DFT results

According to HSE06 hybrid DFT, TaTiPd$_4$Zn$_2$ [Cmmm, no. 65] has an electronic DOS in a window of about ±0.4 eV centered on the Fermi energy of 0.294 states/eV per atom, a spin polarisation of the electronic states near the Fermi level of 29.91 %, a G$_{VRH}$ of 66.81 GPa, an E$_{VRH}$ of 177.6 GPa, a largest normal-mode wavenumber at the simulation cell's Brillouin-zone center of 245.3 1/cm and a largest local magnetic moment (spin contribution) of 0.843 Bohr magnetons.
At the r2SCAN meta-GGA level, CaNi$_4$Cu$_8$ [I4/mmm, no. 139] shows a mean Bader charge on calcium atoms of 1.39 e, a mean Bader charge on nickel atoms of -0.24 e and a mean Bader charge on copper atoms of -0.06 e.